When ullmannite-type PdSbSe is calculated with optB86b-vdW, the unit cell volume is 259.8 Å³, the number of formula units Z is 4 and the volume per atom is 21.65 Å³. When 2H-silicon carbide is calculated with DFT-PBE, the unit cell volume (Z = 2) is 41.98 Å³. We ran DFT-r2SCAN on Zn2SeS (I-42d) and found that its unit cell volume is 337.4 Å³ and its number of atoms in the cell is 16. When scandium aluminate (R32) is calculated with SevenNet-l3i5 (machine-learned potential), the unit cell volume (hexagonal axes, Z = 6) is 310.1 Å³. We ran DFT-r2SCAN on NiAg2Ba2O2Se2 (I4/mmm) and found that its unit cell volume (Z = 2) is 356.6 Å³. We ran r²SCAN+rVV10 on MoTe2 (P-6m2) and found that its unit cell volume (Z = 3) is 239.0 Å³. We ran DFT-r2SCAN on calcium hydride (P4_2/mnm) and found that its unit cell volume is 94.35 Å³ and its number of atoms in the cell is 6. We ran DFT-r2SCAN on ZrNa2Se3 (C2/m) and found that its unit cell volume is 575.1 Å³ and its number of formula units Z is 4. When YbCs2BrCl3 (C2/m) is calculated with DFT-PBEsol, the unit cell volume (14 atoms) is 497.7 Å³. When Cr4GdNaS8 (Pmn2_1) is calculated with DFT-r2SCAN, the unit cell volume (28 atoms) is 501.2 Å³ and the volume per atom is 17.90 Å³. When YAl2Si2 (P-3m1) is calculated with PET-OMat-S (machine-learned potential), the unit cell volume is 100.7 Å³ and the number of formula units Z is 1. When LiZnGa3As4 (P-43m) is calculated with r²SCAN+rVV10, the unit cell volume (Z = 1) is 186.3 Å³. When Pd2Pt5In (I4/mmm) is calculated with MACE-MPA-0 (machine-learned potential), the unit cell volume is 256.3 Å³, the number of formula units Z is 2 and the volume per atom is 16.02 Å³. When MgCaSrBr6 (P-31c) is calculated with r²SCAN+rVV10, the unit cell volume is 569.3 Å³ and the number of formula units Z is 2. We ran DFT-PBEsol on Ta4BC (I422) and found that its unit cell volume (Z = 2) is 156.5 Å³. When Cu3Ga4Al7O18 (C2/m) is calculated with DFT-r2SCAN, the unit cell volume (64 atoms) is 641.3 Å³ and the volume per atom is 10.02 Å³. We ran DFT-r2SCAN on Pt2Ti3Si3 (Cmcm) and found that its unit cell volume is 481.3 Å³ and its number of formula units Z is 4. We ran SOGGA on TaSrB4 (P6/mmm) and found that its unit cell volume is 65.10 Å³ and its number of atoms in the cell is 6. When mercury(I) fluoride (I4/mmm) is calculated with rVV10, the unit cell volume (8 atoms) is 151.4 Å³ and the volume per atom is 18.93 Å³. When TiHfSiGeO8 (I-4m2) is calculated with SevenNet-0 (machine-learned potential), the unit cell volume is 263.6 Å³ and the number of formula units Z is 2. When ZrCu4S4 (I-42m) is calculated with DFT-r2SCAN, the unit cell volume (Z = 2) is 330.3 Å³ and the volume per atom is 18.35 Å³. We ran r²SCAN+rVV10 on SnIn4Mg4Te12 (C2) and found that its unit cell volume is 1482 Å³ and its number of formula units Z is 2. When Nb3Cl7 (I4/m) is calculated with r²SCAN+rVV10, the unit cell volume (40 atoms) is 889.2 Å³ and the volume per atom is 22.23 Å³. When SnGe3 (R3m) is calculated with DFT-PBE, the unit cell volume (hexagonal axes) is 325.4 Å³ and the number of atoms in the cell is 12. When CaCu4Zn5In2 (P4/mbm) is calculated with DFT-r2SCAN, the unit cell volume (Z = 2) is 373.4 Å³. When Cd8SSe4Te3 (P3m1) is calculated with PET-OMat-S (machine-learned potential), the unit cell volume is 507.9 Å³ and the number of atoms in the cell is 16. We ran DFT (LDA) on BClBrI (P2_1/m) and found that its unit cell volume (Z = 2) is 229.8 Å³ and its volume per atom is 28.73 Å³. We ran DFT-r2SCAN on CeNa2P2 (P-3m1) and found that its unit cell volume is 119.1 Å³, its number of atoms in the cell is 5 and its volume per atom is 23.83 Å³. We ran DFT-PBEsol on V5Ge3 (P6_3/mcm) and found that its unit cell volume (16 atoms) is 219.2 Å³ and its volume per atom is 13.70 Å³. When Mg5Al3 (Amm2) is calculated with MACE-MPA-0 (machine-learned potential), the unit cell volume is 322.9 Å³ and the number of atoms in the cell is 16. We ran DFT (LDA) on Ca4NBiTe (Cmcm) and found that its unit cell volume is 700.0 Å³ and its number of atoms in the cell is 28. We ran DFT-PBEsol on Bi2BaNa4 (R-3m) and found that its unit cell volume (hexagonal axes) is 678.8 Å³, its number of formula units Z is 3 and its volume per atom is 32.32 Å³.